Experiment gives AlCu (η, C2/m) a density of 5.31 g/cm³. PBEsol predicts that AlCu [P4/nmm] has a ρ of 5.669 g/cm3, a mean distance to the closest neighbouring atom of 2.511 Å, a unit cell dimension a of 3.196 Å, a c of 5.191 Å and a ⟨d_NN⟩ (Al site, 14-fold coordination) of 2.789 Å.
r2SCAN gives CsLi2TaS4 [I-42m] a net magnetic moment μ of 0.00 μ_B/atom.
r2SCAN gives orthorhombic strontium copper oxide (Sr3Cu2O4) [Amm2] a ρ of 4.62 g/cm3, an energy above the lowest-energy combination of other phases of 187 meV/atom and a cohesion energy of 4.75 eV atom⁻¹.
DD-r2SCANH with spin-orbit coupling predicts that orthorhombic strontium hafnium sulfide (SrHfS3) [Pnma] has an excess of the smallest direct bandgap over the fundamental bandgap at the DD-r2SCANH level of 0.00 eV.
r2SCAN predicts that tetragonal intermetallic CaYPd4Au2 [I4/mmm] has a ρ of 11.15 g/cm3, an energy above the lowest-energy combination of other phases of 3 meV/atom, a cohesion energy of 4.46 eV atom⁻¹ and a DOS at the Fermi level of 0.18 per eV per atom.
PBE+D3(BJ) predicts that trigonal ordered Sn0.75Si0.25 [P3m1] (under biaxial strain of -3% in the (0001) plane) has a theoretical electronic band gap of 0.00 eV.
r2SCAN with spin-orbit coupling gives rhombohedral bismuth cadmium hafnium oxide (Bi2CdHfO6) [R3] a r2SCAN spin splitting at the valence band maximum of 15 meV, a CBM spin splitting (r2SCAN) of 280 meV, a CBM Rashba splitting parameter calculated with r²SCAN of 1.06 eV Å, a single-axis share of the spin texture at the conduction band minimum in r²SCAN of 94 % and an overall single-axis fraction of the CBM spin texture (r2SCAN) of 85 %.
r2SCAN+rVV10 gives monoclinic potassium thallium lead sulfide (KTlPb2S3) [P21/m] a mean atomic volume of 28.9 Å^3/atom.
r2SCAN predicts that orthorhombic ScAs2O4Cl [Amm2] has a ρ of 4.30 g/cm3, an energy above the lowest-energy combination of other phases of 93 meV/atom and a cohesion energy of 4.73 eV atom⁻¹.
r2SCAN gives perite BiPbO2Cl a formation energy of -1.43 eV atom⁻¹.
PBEsol gives tetragonal ruthenium monoaluminide (RuAl) [P4/mmm] (in the unit cell of RuIr) a mean distance to the closest neighbouring atom of 2.681 Å and a ⟨d_NN⟩ (Al site, 12-fold coordination) of 2.684 Å.
r2SCAN gives ScCd [Pm-3m] (on the lattice of AgCd) a density of states within about 0.2 eV of the Fermi energy of 0.865 states/eV per atom, a ⟨v_F⟩ of 3.843 10⁵ m/s, a direction-averaged Drude plasma frequency of 4.598 eV and a ρ_0λ averaged over transport directions of 10.69 10⁻¹⁶ Ω m².